Computed values

Li2ZnGeS4 (Pc, monoclinic) / DFT-r2SCAN / cell volume (16 atoms) 320.8 Å³
Nb4WMo (P-3m1, trigonal) / DFT-r2SCAN / cell volume 102.6 Å³ / number of formula units Z 1
PbZnH4 (P4/mmm, tetragonal) / MACE-MPA-0 (machine-learned potential) (remark: doubtful: it relaxed to a cell whose proportions differ from the given one's by over 8%) / cell volume (Z = 1) 66.61 Å³
La2GdAl3F18 (Immm, orthorhombic) / DFT-r2SCAN / cell volume 827.5 Å³ / number of formula units Z 2
Ba2CoGa (R3m, rhombohedral) / DFT-r2SCAN / cell volume (hexagonal axes, 12 atoms) 427.2 Å³ / volume per atom 35.60 Å³
ordered Mg0.5Cd0.5Te0.75S0.25 (Cm, monoclinic) / DFT-PBEsol / cell volume (16 atoms) 494.7 Å³
sodium tetrachlorozincate (Cmmm, orthorhombic) / WC / cell volume 333.0 Å³ / number of atoms in the cell 14
La5Ag4Al (P4/mmm, tetragonal) / DFT-PBEsol / cell volume (10 atoms) 263.8 Å³
LuGaO3 (C2/m, monoclinic) / SevenNet-l3i5 (machine-learned potential) / cell volume (Z = 4) 246.6 Å³
YZnPb (Imma, orthorhombic) / PET-OMat-S (machine-learned potential) / cell volume (Z = 4) 293.5 Å³
MoCrSi4 (C2/m, monoclinic) / r2SCAN+rVV10 / cell volume (Z = 2) 149.7 Å³
TaNbAs2 (Pm) / DFT-PBEsol / cell volume 235.4 Å³ / number of formula units Z 3